## monoclinic SnBiSe2 (space group P21/m)
SevenNet-l3i5 (machine-learned potential) results
remark: doubtful: it relaxed to a cell whose proportions differ from the given one's by over 8%
formation enthalpy: -0.32 eV atom⁻¹